Computed values

- lithium yttrium fluoride (I41/a): r2SCAN, from the elastic constants longitudinal elastic wave velocity of the polycrystalline aggregate 5.75 km s⁻¹, polycrystalline transverse sound velocity 2.90 km s⁻¹, Debye characteristic temperature from elastic data 421 K